* VCuZn₆ (P4/mmm): r2SCAN resistivity times mean free path along worst axis 18.0 ×10⁻¹⁶ Ω m²
* Cr₅Ge₃C (P6₃/mcm): r2SCAN resistivity times mean free path along worst axis 28.9 ×10⁻¹⁶ Ω m², spin polarisation of current 45 %
* Ba₆Au₃N₂ (I4/mmm): r2SCAN resistivity times mean free path along worst axis 58.1 ×10⁻¹⁶ Ω m²
* ZrPd₈In₂ (C2/m): r2SCAN resistivity times mean free path along worst axis 20.3 ×10⁻¹⁶ Ω m²
* La₄SiBiN (Cmcm): r2SCAN+rVV10 resistivity times mean free path along worst axis 59.6 ×10⁻¹⁶ Ω m², spin polarisation of current 3 %
* La₃Y₄In₄ (Immm): r2SCAN resistivity times mean free path along worst axis 72.2 ×10⁻¹⁶ Ω m², spin polarisation of current 39 %
* In₂Bi (Immm): r2SCAN+rVV10 resistivity times mean free path along worst axis 14.9 ×10⁻¹⁶ Ω m²
* Ge4SbTe5 (Immm): r2SCAN+rVV10 resistivity times mean free path along worst axis 22.2 ×10⁻¹⁶ Ω m²
* Ca₂Rh₃ZnAs₄ (P-4m2): r2SCAN resistivity times mean free path along worst axis 37.0 ×10⁻¹⁶ Ω m²
* La6PdTe2 (P-62m): r2SCAN+rVV10 resistivity times mean free path along worst axis 67.3 ×10⁻¹⁶ Ω m², spin polarisation of current -3 %
* Mn2CoB2 (Cmmm): r2SCAN resistivity times mean free path along worst axis 13.0 ×10⁻¹⁶ Ω m², spin polarisation of current 59 %
* Y6InSe3S2 (C2/m): r2SCAN resistivity times mean free path along worst axis 36.8 ×10⁻¹⁶ Ω m²
* Sr₈Pd₃In₄N₅ (Immm): r2SCAN resistivity times mean free path along worst axis 257 ×10⁻¹⁶ Ω m², spin polarisation of current 22 %
* Ru₃PdAl₄ (Pmmm): r2SCAN resistivity times mean free path along worst axis 15.8 ×10⁻¹⁶ Ω m²
* YPtSi₃ (I4mm): r2SCAN resistivity times mean free path along worst axis 24.6 ×10⁻¹⁶ Ω m²
* Hf₂NbZn (P4/mmm): r2SCAN resistivity times mean free path along worst axis 16.3 ×10⁻¹⁶ Ω m²
* Rh₆Zn₅Sn (Cmmm): r2SCAN resistivity times mean free path along worst axis 11.5 ×10⁻¹⁶ Ω m²
* Ag₅Sn₃ (Cmcm): r2SCAN resistivity times mean free path along worst axis 16.0 ×10⁻¹⁶ Ω m²
* TiTaZn₄ (Pmmm): r2SCAN resistivity times mean free path along worst axis 30.4 ×10⁻¹⁶ Ω m²
* Ba₃Al₂Ge₃ (Cmcm): r2SCAN resistivity times mean free path along worst axis 172 ×10⁻¹⁶ Ω m²
* Ni4PtSe8 (C2/m): r2SCAN resistivity times mean free path along worst axis 24.0 ×10⁻¹⁶ Ω m²
* A7 P (R-3m): r2SCAN+rVV10 resistivity times mean free path along worst axis 49.0 ×10⁻¹⁶ Ω m²
* La₂Ru₂Cu (C2/c): r2SCAN resistivity times mean free path along worst axis 50.9 ×10⁻¹⁶ Ω m²
* Y₂ZnInAl (P2₁/m): r2SCAN resistivity times mean free path along worst axis 38.0 ×10⁻¹⁶ Ω m², spin polarisation of current 24 %
* Ca2La3YTe6 (C2/m): r2SCAN+rVV10 resistivity times mean free path along worst axis 27.9 ×10⁻¹⁶ Ω m²
* Sc5Ir4In (P4/mmm): r2SCAN resistivity times mean free path along worst axis 26.8 ×10⁻¹⁶ Ω m²
* Sr₂Ir₂InSi (P4mm): r2SCAN resistivity times mean free path along worst axis 24.1 ×10⁻¹⁶ Ω m²
* PrPdSn (Pnma): r2SCAN resistivity times mean free path along worst axis 25.9 ×10⁻¹⁶ Ω m²
* NaTl (P6₃/mmc): r2SCAN resistivity times mean free path along worst axis 330 ×10⁻¹⁶ Ω m²
* VMo2Al (Ama2): r2SCAN resistivity times mean free path along worst axis 24.6 ×10⁻¹⁶ Ω m²
* Ca₃Cu₇Al₂ (R-3m): r2SCAN resistivity times mean free path along worst axis 19.7 ×10⁻¹⁶ Ω m²
* YGaSi (I4₁md): r2SCAN resistivity times mean free path along worst axis 68.0 ×10⁻¹⁶ Ω m²